With PET-OMAD-S (machine-learned potential), we obtain for Ga4AsBi3 (space group I-42m) a unit-cell volume of 466.6 Å³ and a number of formula units Z of 2.
With r2SCAN, we obtain for Ba4AlSbO8 (space group Cmmm) a unit-cell volume of 429.8 Å³, a number of atoms in the cell of 28 and a volume per atom of 15.35 Å³.
With r2SCAN, we obtain for CaGe2O5 (space group P-1) a unit-cell volume (Z = 2) of 182.7 Å³.
Calculations on NaSn3 (space group Pm-3m) with r2SCAN yield a unit-cell volume of 104.5 Å³, a number of formula units Z of 1 and a volume per atom of 26.12 Å³.
With r2SCAN, we obtain for TlAgTe (space group Pnma) a unit-cell volume (12 atoms) of 342.0 Å³.
With LDA, we obtain for PtCuAl2 (space group Fm-3m) a unit-cell volume of 211.9 Å³ and a number of atoms in the cell of 16.
Calculations on ScRuSn2 (space group P-3m1) with r2SCAN yield a unit-cell volume of 82.32 Å³ and a number of atoms in the cell of 4.
Calculations on CaNiN (space group P4/mmm) with r2SCAN yield a unit-cell volume of 44.40 Å³ and a number of atoms in the cell of 3.
With HSE06+D3, we obtain for Zr2TiSn2Se10 (space group C2/m) a unit-cell volume of 769.8 Å³, a number of atoms in the cell of 30 and a volume per atom of 25.66 Å³.
Calculations on WSeTe (space group P-3m1) with optB88-vdW yield a unit-cell volume (6 atoms) of 146.1 Å³.
With LDA, we obtain for AgZn (space group Fd-3m) a unit-cell volume (Z = 8) of 236.1 Å³.
With PBEsol, we obtain for BaSrZnAl (space group R3m) a unit-cell volume (hexagonal axes, 12 atoms) of 436.3 Å³.
Calculations on RhCo3 (space group P-6m2) with revPBE yield a unit-cell volume of 48.77 Å³ and a number of formula units Z of 1.
Calculations on BaNbF6 (space group R-3m) with r2SCAN yield a unit-cell volume (hexagonal axes) of 574.3 Å³ and a number of formula units Z of 3.
With r2SCAN+D3(BJ), we obtain for C10Br22 (space group P-1) a unit-cell volume of 801.0 Å³ and a number of formula units Z of 1.
With PET-MAD-S 1.6 (machine-learned potential), we obtain for HfGeSiN4 (space group P21/m) a unit-cell volume (Z = 2) of 181.5 Å³.
Calculations on ZrTiTa2Si2 (space group P4mm) with r2SCAN yield a unit-cell volume of 104.3 Å³ and a number of formula units Z of 1.
With PBEsol, we obtain for orthorhombic indium(II) sulfide (space group Pnnm) a unit-cell volume (8 atoms) of 183.5 Å³.
Calculations on NbVC (space group P3m1) with PET-OMat-S (machine-learned potential) yield a unit-cell volume of 37.88 Å³, a number of atoms in the cell of 3 and a volume per atom of 12.63 Å³.
With r2SCAN+rVV10, we obtain for C8H12Ag2N4O6S (space group C2/c) a unit-cell volume of 1279 Å³ and a number of atoms in the cell of 132.
With PBEsol, we obtain for Cr2Rh3Pt4 (space group C2/m) (remark: not the ground state) a unit-cell volume (Z = 2) of 248.7 Å³.
Calculations on Nb2CdCl6 (space group C2/m) with HSE06+D3(BJ) yield a unit-cell volume (18 atoms) of 372.4 Å³.
With GFN1-xTB (tight binding), we obtain for B5NP4 (space group Cm) a unit-cell volume (20 atoms) of 212.4 Å³ and a volume per atom of 10.62 Å³.
With PET-OMAD-S (machine-learned potential), we obtain for Pd3In (space group Fmmm) a unit-cell volume of 250.4 Å³ and a number of atoms in the cell of 16.